Simulation summary

r2SCAN+rVV10 predicts that rubidium protactinium neptunium selenide (Rb2PaNpSe4) in No. 10 has an energy above hull of 19 meV/atom, a cohesive energy of 4.69 eV/atom, a density of 6.37 g/cm³ and a formation energy with spin-orbit coupling of -1.640 eV/atom.
r2SCANh predicts that MgTiO2F2 in No. 7 has an energy of formation of -3.48 eV/atom.
r2SCAN gives the Ru-Au-Al compound Ru5AuAl6 in No. 71 a states at the Fermi level of 0.31 per eV per atom.
r2SCAN predicts that the Sb2O5 (110) surface in No. 15 (terminated by O over SbO) has an outer atoms move out from slab middle (O) of 0.08 Å.
r2SCAN gives the (100) face of Mg-Hf-Rh-Ir compound MgHfRhIr in No. 216 (terminated by half a layer of RhIr over MgHf) a surface energy of 2.51 J/m2.
r2SCAN gives the W_Mo defect (site 1 of 2) in tantalum niobium molybdenum carbide (Ta4NbMo2C7) in No. 8 (1 out of 6) a substitution energy of 0.18 eV.
r2SCAN shifted to the HSE06 gap predicts that copper gallium selenide (CuGa5Se8) in No. 111 has a calculated onset above band gap of 0.19 eV, an onset of direct absorption at 10 per μm of 2.82 eV, a direct absorption at 589 nm of 3.9 per μm and an efficiency of an ideal solar cell 0.5 μm thick by direct absorption of 25.0 %.
r2SCAN predicts that aragonite-type NdBO3 has a mean Bader basin volume (Nd) of 16.0 Å³, a mean Bader basin volume (B) of 1.4 Å³ and a mean Bader basin volume (O) of 13.8 Å³.
r2SCAN predicts that rubidium barium magnesium fluoride (Rb3BaMg2F9) in No. 164 has an electrons per atom (filled shells, Rb 4p) of 6.0, a band centre from the valence band top (filled shells, Rb 4p) of -7.05 eV, an electrons per atom (filled shells, Ba 5p) of 5.9, a band centre from the valence band top (filled shells, Ba 5p) of -8.50 eV, an electrons per atom (filled shells, F 2p) of 5.8 and a band centre from the valence band top (filled shells, F 2p) of -0.89 eV.
r2SCAN+rVV10 gives the Sr-Rh-Pt-Bi compound Sr2Rh3PtBi4 in No. 115 a wavelength (dip in reflectance) of 420 nm and a reflectance (dip in reflectance) of 31 %.
r2SCAN gives hafnium titanium carbide (Hf5TiC6) in No. 12 a resistivity times mean free path along worst axis of 28.1 ×10⁻¹⁶ Ω m².
r2SCAN+rVV10 shifted to the HSE06 gap gives rubidium beryllium arsenide (RbBeAs) in No. 12 a calculated onset above band gap of 0.46 eV, an onset of direct absorption at 10 per μm of 2.93 eV, a direct absorption at 589 nm of 0.00 per μm and an efficiency of an ideal solar cell 0.5 μm thick by direct absorption of 11.0 %.
r2SCAN with spin–orbit coupling predicts that holes in GaGeAsSe in No. 156 (remark: The undoped crystal's own electrons and holes change the coefficient by 10 μV/K or more up to 10¹⁸ per cm³ at 900 K, and the second set's often at heavier doping and lower temperature too. Those values hang on the gap, and on giving electrons and holes the same relaxation time. r2SCAN usually makes a gap too narrow. HSE06 gives these bands a gap of 1.10 eV) has a highest power factor over relaxation time (300 K) of 4.7 ×10¹⁰ W/(m K² s), a highest power factor over relaxation time (600 K) of 12 ×10¹⁰ W/(m K² s) and a highest power factor over relaxation time (900 K) of 21 ×10¹⁰ W/(m K² s).
r2SCAN with HSE06 band edges predicts that the N_O defect in K2NiF4-type Ca2SiO4 (Wyckoff 4c, x = 0, y = 0.5, z = 0, in the chemical potential limit that most favors the defect) has a formation energy with Fermi level at valence band top (charge 0) of 1.95 eV and a formation energy with Fermi level at valence band top (charge -1) of 4.24 eV.
HSE06 predicts that SrB2C8 in No. 46 has a calculated least direct gap of 0.71 eV, a density of 2.42 g/cm³ and an energy above competing phases of 22 meV/atom.
r2SCAN gives the In-Ga-Bi compound In4GaBi in No. 71 a width of hyperbolic range of 0.00 eV and a mean interband ε2 from 800 to 2500 nm of 92.
r2SCAN gives thallium actinium tantalum oxide (TlAcTa2O7) in No. 123 a volume of 15.5 Å³/atom.
r2SCAN+rVV10 with HSE06 band edges predicts that the Hg_Se defect in cinnabar-type HgSe in No. 154 has a zero phonon line (hole capture at charge +1) of 0.91 eV, a relaxation energy (hole capture at charge +1) of 0.34 eV, a mean phonon energy (hole capture at charge +1) of 11 meV, a lower bound on the Huang Rhys factor (hole capture at charge +1) of 30.1, a classical barrier to nonradiative capture (hole capture at charge +1) of 0.24 eV and an emission peak if radiative (hole capture at charge +1) of 0.57 eV.
r2SCAN predicts that the Mn-Ir-Ga compound MnIr3Ga2 in No. 65 has a states at Fermi level with spin-orbit coupling of 0.26 per eV per atom.
r2SCAN gives the Ba-Au-Zn compound Ba3Au3Zn2 in No. 63 an energy of formation of -0.61 eV/atom.
r2SCAN gives Ti3Ru4Al in Pmmm a colour CIELAB (L*) of 80, a colour CIELAB (a*) of 0.00, a colour CIELAB (b*) of -2 and a colour CIELAB (C*) of 2.
r2SCAN with HSE06 band edges predicts that the Cu_i defect in Cu2SiS3 in No. 36 (at the allowed chemical potentials that minimize its formation energy) has a formation energy with Fermi level in mid gap of 1.78 eV.
r2SCAN gives TaCo2B2 in C2/m a shear modulus of 146 GPa and a Young's modulus of 372 GPa.
r2SCAN+U+rVV10 predicts that Cu(BF4)2 in No. 12 has a net moment of 0.00 μB/atom.